| crystal | space group | observed | theory | remark | result |
|---|---|---|---|---|---|
| AuAlS$_2$ | P3m1 | - | hybrid DFT (HSE06) | - | density 6.592 g/cm³; mean distance to the nearest neighbour 2.370 Å; lattice constant a 3.502 Å; lattice constant c 6.833 Å; mean distance from Au to its 4 nearest neighbours 2.653 Å |
| Ge$_{46}$Te$_{54}$ glass | - | - | r²SCAN+rVV10 | a learned potential made the glass | density 5.594 g/cm³; Young's modulus 28.892 GPa; mean coordination 2.956; mean bond length 2.740 Å; formation energy 0.060 eV/atom |
| YCo | Pm$\bar{3}$m | - | DFT (r2SCAN) | - | density 6.30 g/cm³; energy above competing phases 26 meV/atom; cohesive energy 4.51 eV/atom; states at Fermi level 0.42 per eV per atom |
| FeCoBe | I4mm | - | DFT (r2SCAN) | - | density 6.75 g/cm³; energy above competing phases 119 meV/atom; cohesive energy 4.50 eV/atom; states at Fermi level 0.61 per eV per atom |
| Ta2CoNi5Al4 | I4/mmm | - | DFT (r2SCAN) | - | density 9.181 g/cm³; mean distance to the nearest neighbour 2.484 Å; lattice constant a 3.981 Å; lattice constant c 18.77 Å; mean distance from Co to its 8 nearest neighbours 2.461 Å; mean distance from Ni to its 8 nearest neighbours 2.551 Å |
| Ge$_5$C | P$\bar{6}$m2 | - | DFT (r2SCAN) | - | density 5.430 g/cm³; mean distance to the nearest neighbour 2.227 Å; lattice constant a 3.759 Å; lattice constant c 18.75 Å; mean distance from the Ge site to its first shell of neighbours 2.342 Å |
| Ag5ScF8 | C2 | - | DFT (r2SCAN) | - | density 5.98 g/cm³; energy above competing phases 29 meV/atom; cohesive energy 3.82 eV/atom |
| La10Ga3Sb3 | P-62m | - | DFT (r2SCAN) | - | density 6.21 g/cm³ |
| GeTaWS7 | Pm | - | r²SCAN+rVV10 | - | density 5.30 g/cm³; energy above competing phases 45 meV/atom; cohesive energy 4.97 eV/atom; states at Fermi level 0.02 per eV per atom |
| SrSiO3 | P-1 | SrSiO3 (monoclinic, C2/c): density = 3.65 g/cm³ | DFT (r2SCAN) | - | density 3.84 g/cm³; energy above competing phases 16 meV/atom; cohesive energy 6.25 eV/atom |
| ordered Au$_2$HfSe$_{2.5}$S$_{0.5}$ | Pm | - | DFT (PBEsol) | - | density 9.094 g/cm³; mean distance to the nearest neighbour 2.506 Å; lattice constant a 6.980 Å; lattice constant b 3.689 Å; lattice constant c 11.15 Å; β of the conventional cell 91.35 ° |
| ordered AgInSe$_{1.5}$S$_{0.5}$ | C2 | - | r²SCAN+rVV10 | - | density 5.61 g/cm³; energy above competing phases 2 meV/atom; cohesive energy 3.36 eV/atom |
| 68.7ZnO–22.7Ga$_2$O$_3$–8.6WO$_3$ glass (mol%) | - | - | r²SCAN+rVV10 | a learned potential made the glass | density 5.649 g/cm³; Young's modulus 91.7 GPa; mean coordination of the cations 4.44; mean bond length 1.938 Å; formation energy -1.82 eV/atom |
| amorphous Si57Al34Y9 oxide | - | - | r²SCAN+rVV10 | a learned potential made the glass | density 2.813 g/cm³; Young's modulus 81.633 GPa; mean coordination of the cations 4.279; mean bond length 1.771 Å; formation energy -3.093 eV/atom |
| ZnGa$_4$Al$_4$ | I4/mmm | - | DFT (r2SCAN) | - | density 5.07 g/cm³ |
| zirconyl oxalate (ZrO(C$_2$O$_4$)) | C2/c | - | r²SCAN+rVV10 | - | density 3.26 g/cm³; energy above competing phases 98 meV/atom; cohesive energy 6.56 eV/atom |